Computed values

## BaTiF6 (R-3m)
r²SCAN results
cell volume V (hexagonal axes): 343.2 Å³
number of formula units Z: 3

## Al5P3Sb2 (I-4m2)
PBEsol results
cell volume V (20 atoms): 472.4 Å³

## CsNiO2 (Cmce)
r²SCAN+U results
cell volume V (64 atoms): 1308 Å³
volume per atom: 20.43 Å³

## B2NP (P-6m2)
rev-vdW-DF2 results
cell volume V: 49.12 Å³
number of formula units Z: 1

## Sc4GaN5 (R-3m)
PBE results
cell volume V (hexagonal axes): 335.3 Å³
number of atoms in the cell: 30

## GdCu2 (Imma)
r²SCAN results
cell volume V: 215.0 Å³
number of formula units Z: 4

## CaScGa (P4/nmm)
vdW-DF3-opt2 results
cell volume V: 152.0 Å³
number of formula units Z: 2

## cubic inverse perovskite Ca3GeO
r²SCANh results
cell volume V: 104.0 Å³
number of formula units Z: 1

## Sc3P2S (P-3m1)
r²SCAN results
cell volume V: 111.2 Å³
number of atoms in the cell: 6

## Li3NiCoMnO6 (C2)
optB88-vdW results
cell volume V: 202.8 Å³
number of formula units Z: 2

## SrAl2TiO6 (R32)
r²SCAN results
cell volume V (hexagonal axes, Z = 3): 302.1 Å³

## gittinsite (CaZrSi2O7)
rigid-ion Morse (force field) results
cell volume V: 277.1 Å³
number of formula units Z: 2

## GeAlAsSe (P4/mmm)
PBEsol results
cell volume V (Z = 1): 78.11 Å³

## Ba2Ag5In3 (Ibam)
r²SCAN results
cell volume V: 1054 Å³
number of formula units Z: 4
volume per atom: 26.36 Å³

## FeGaSn (Pmmm)
PBEsol results
remark: not the ground state; doubtful
cell volume V (3 atoms): 50.02 Å³
volume per atom: 16.67 Å³

## Hf2InN (R-3m)
r²SCAN results
cell volume V (hexagonal axes): 201.1 Å³
number of atoms in the cell: 12

## Zr6In2ON (I4/mmm)
r²SCAN results
cell volume V (20 atoms): 367.0 Å³

## Cd2SeTe (P3m1)
Stillinger-Weber (force field) results
cell volume V (12 atoms): 368.8 Å³

## Pb4CdS3Se2 (I4mm)
HSE06 results
cell volume V: 533.3 Å³
number of formula units Z: 2

## Li5NiSb2 (P-4m2)
r²SCAN results
cell volume V (8 atoms): 126.9 Å³
volume per atom: 15.86 Å³

## Cu2AlGaTe4 (Pc)
PET-OMat-S (machine-learned potential) results
cell volume V: 449.4 Å³
number of formula units Z: 2

## NaTeF5 (Pnma)
r²SCAN+rVV10 results
cell volume V (28 atoms): 410.5 Å³

## CeNiGe (I41md)
r²SCAN results
cell volume V: 239.4 Å³
number of atoms in the cell: 12

## BaSr3Cu4Sb4 (C2/m)
HISS results
cell volume V: 649.2 Å³
number of atoms in the cell: 24